First-principles data

PW91 run on Li3Au [Fm-3m, No. 225] finished: unit-cell volume (16 atoms) = 251.1 Å³
r2SCANh run on wurtzite AlN [P6_3mc, No. 186] finished: cell volume V = 41.36 Å³, number of formula units Z = 2, volume per atom = 10.34 Å³
r²SCAN run on YRhCu [P-6m2, No. 187] finished: unit cell volume (Z = 1) = 55.83 Å³, volume per atom = 18.61 Å³
r²SCAN run on Li6Cu5CoO12 [C2/m] finished: cell volume = 447.8 Å³, number of formula units Z = 2
r²SCAN run on Zr2MoSb [P4/mmm] finished: unit cell volume (Z = 1) = 81.41 Å³, volume per atom = 20.35 Å³
optB88-vdW run on NaH [Fm-3m, No. 225] finished: unit-cell volume (Z = 4) = 110.5 Å³
r²SCAN run on CsTaF3 [Pm-3m] finished: volume of the conventional unit cell = 82.55 Å³, number of formula units Z = 1, volume per atom = 16.51 Å³
r²SCAN run on C-type AlP3O9 [Cc] finished: unit cell volume = 1791 Å³, number of atoms in the cell = 156
DFT-LDA run on TaNb2W3 [P4/mmm, No. 123] finished: cell volume (6 atoms) = 97.38 Å³
PET-OMAD-S (machine-learned potential) run on Ge3Si4C3 [Cm] finished: volume of the conventional unit cell (20 atoms) = 283.0 Å³
r²SCAN run on MnRh2Si [Fm-3m] finished: unit-cell volume (16 atoms) = 210.4 Å³
rVV10 run on Ge2H6O2Se [Cmcm, No. 63] finished: volume of the conventional unit cell (44 atoms) = 594.1 Å³
DFT-LDA run on Ba2ScTaO6 [P4/mmm] finished: unit cell volume (10 atoms) = 134.3 Å³
DFT-LDA run on L12 Ni3Sn [Pm-3m, No. 221] finished: cell volume V (4 atoms) = 48.23 Å³
r²SCAN run on Hg2Cd2S3Te [P4mm, No. 99] finished: unit cell volume = 191.5 Å³, number of atoms in the cell = 8
HSE run on BaIr2Ru [R3m] finished: conventional cell volume (hexagonal axes) = 286.4 Å³, number of atoms in the cell = 12
Stillinger-Weber (force field) run on CdHg2ZnTe2S2 [Cm, No. 8] finished: unit cell volume (16 atoms) = 442.6 Å³
r²SCAN run on NaAgS [P-6m2] finished: cell volume V (Z = 1) = 63.29 Å³
HISS run on Y2Sc2Sn2N [I4/mmm] finished: unit cell volume = 308.7 Å³, number of atoms in the cell = 14
AM05 run on NiPtAl2 [P4/mmm, No. 123] finished: unit-cell volume (Z = 1) = 52.44 Å³
GGA-PBE run on Cu2SnAg [P-6m2] finished: unit-cell volume = 73.75 Å³, number of atoms in the cell = 4, volume per atom = 18.44 Å³
r²SCAN run on Ba2Sc2Mg15 [R-3m] finished: unit cell volume (hexagonal axes, Z = 3) = 1541 Å³, volume per atom = 27.04 Å³
WC run on Pb3SnZr2O9 [Cmmm] finished: volume of the conventional unit cell = 425.4 Å³, number of formula units Z = 2, volume per atom = 14.18 Å³
HSE06+D3(BJ) run on W3S2Se2Te2 [P3m1, No. 156] finished: cell volume V = 180.1 Å³, number of atoms in the cell = 9
GGA-PBE run on Sb [Im-3m, No. 229] finished: volume of the unit cell (2 atoms) = 54.47 Å³
RPBE run on KCaF3 [Pm-3m] finished: conventional cell volume (5 atoms) = 94.25 Å³
r2SCAN+U run on K2FeO3 [Cmcm, No. 63] finished: volume of the unit cell = 429.8 Å³, number of atoms in the cell = 24, volume per atom = 17.91 Å³
PET-OMat-S (machine-learned potential) run on RuCoIrSi6 [P3m1, No. 156] finished: cell volume = 131.4 Å³, number of formula units Z = 1
r²SCAN run on MgHgZnTe3 [Imm2, No. 44] finished: volume of the unit cell (12 atoms) = 390.2 Å³, volume per atom = 32.52 Å³
PW91 run on Pb2TeS [P4/mmm, No. 123] finished: unit cell volume = 125.4 Å³, number of formula units Z = 1
r²SCAN run on o-LiBH4 finished: unit cell volume = 205.4 Å³, number of atoms in the cell = 24
HSE run on Cs2SCl2Br4 [I4/mmm, No. 139] finished: cell volume = 624.8 Å³, number of formula units Z = 2